Calculated properties

At the HSE level, CrCu$_{3}$S$_{4}$ [I$\bar{4}$2m] shows a computed band gap in one spin channel of 2.80 eV.